Computed values

| Crystal | Symmetry | Theory | Result |
|---|---|---|---|
| Sn₄SbAs₃ | Pm3̄m | PET-OMAD-S (machine-learned potential) | unit-cell volume 196.6 Å³; number of formula units Z 1 |
| VMn₂Ir | Fm3̄m | r²SCAN | unit-cell volume 220.2 Å³; number of formula units Z 4 |
| MoVPt₂Te₈ | P2 | rev-vdW-DF2 | unit-cell volume (Z = 1) 309.6 Å³ |
| Ce2ZrSe5 | Pnma | r²SCAN | unit-cell volume 795.5 Å³; number of formula units Z 4 |
| Zr₃Te | P2₁/m | r²SCAN | unit-cell volume 187.8 Å³; number of atoms in the cell 8 |
| Pb₂HgSnSe₄ | P2/m | PET-MAD-S 1.6 (machine-learned potential) | unit-cell volume (8 atoms) 220.2 Å³ |
| Ni₂CuAl | P3m1 | PET-OMat-S (machine-learned potential) | unit-cell volume (12 atoms) 139.3 Å³ |
| Y₃AuZn₂Al₃ | P6̄2m | BEEF-vdW | unit-cell volume 186.0 Å³; number of atoms in the cell 9 |